1. InI (Cmcm, orthorhombic): r2SCAN + spin-orbit coupling n_i(600 K) 1.8e+14 cm^-3, n_i(900 K) 2.1e+16 cm^-3
2. ScInSe2 (R3m, rhombohedral): r2SCAN + spin-orbit coupling (remark: The undoped crystal's own electrons and holes change the coefficient by 10 μV/K or more up to 10¹⁹ per cm³ at 300 K, up to 10¹⁹ at 600 K and up to 10²⁰ at 900 K, and the second set's often at heavier doping and lower temperature too. Those values, of which some even have their sign reversed, hang on the gap, and on giving electrons and holes the same relaxation time. r2SCAN usually makes a gap too narrow. HSE06 gives these bands a gap of 0.36 eV) n_i(300 K) 2.9e+18 cm^-3, n_i(600 K) 1.5e+19 cm^-3, n_i(900 K) 3.6e+19 cm^-3
3. Mg2Sn2As3P (C2, monoclinic): r2SCAN + spin-orbit coupling n_i(600 K) 1.7e+14 cm^-3, n_i(900 K) 1.8e+16 cm^-3
4. La6BO6N3 (Cmcm): r2SCAN + spin-orbit coupling (remark: The undoped crystal's own electrons and holes change the coefficient by 10 μV/K or more up to 10¹⁸ per cm³ at 900 K, and the second set's often at heavier doping and lower temperature too. Those values hang on the gap, and on giving electrons and holes the same relaxation time. r2SCAN usually makes a gap too narrow. HSE06 gives these bands a gap of 2.02 eV) n_i(900 K) 4.5e+16 cm^-3